Computed values

[DFT-PBEsol] lead selenide (Pb₆Se₅) (C2/m): unit cell volume (Z = 2) = 645.2 Å³
[DFT (r2SCAN)] potassium sodium silver fluoride (KNaAg₂F₅) (Pmc2₁): unit cell volume = 277.4 Å³, number of formula units Z = 2
[r2SCAN+SOC] Ag7Al (Fm-3m): unit cell volume = 543.6 Å³, number of atoms in the cell = 32, volume per atom = 16.99 Å³
[DFT-PBEsol] cesium lithium cadmium fluoride (CsLiCdF₆) (P3̄1c): unit cell volume (18 atoms) = 324.1 Å³